DFT results

Within DFT (r2SCAN), MnPd6Bi (P4/mmm, #123) is found to have a unit cell volume (8 atoms) of 128.3 Å³.
SrOs2RhIrB4 (P2, #3) was studied in DFT (r2SCAN), where its unit cell volume equals 231.5 Å³ and its number of formula units Z equals 2.
Within TM, Ir2HgGa (Fm-3m) is found to have a unit cell volume of 246.8 Å³ and a number of formula units Z of 4.
Within DFT-LDA, Sn2SeTe (R-3m) is found to have a unit cell volume (hexagonal axes) of 336.0 Å³ and a number of formula units Z of 3.
MoPt2Cu (Pmmm, #47) was studied in mBEEF, where its unit cell volume (Z = 1) equals 55.64 Å³ and its volume per atom equals 13.91 Å³.
SmGdV2O8 (I-4m2, #119) was studied in DFT (r2SCAN), where its unit cell volume equals 333.4 Å³ and its number of formula units Z equals 2.
Within DFT (PBEsol), CoRuNi2 (C2/m, #12) is found to have a unit cell volume (8 atoms) of 89.57 Å³ and a volume per atom of 11.20 Å³.
NbSiP (C2/m, #12) was studied in DFT (r2SCAN), where its unit cell volume (Z = 4) equals 201.1 Å³.